First-principles data

According to DFT (PBE), Cs2PbSnICl5 (Pmmm, #47) (remark: doubtful: the cell and its end members may not have kept one structure) has an E_mix (ref. Cs2PbSnCl6 and Cs2PbSnI6, both P4/mmm) of 26.58 meV/atom.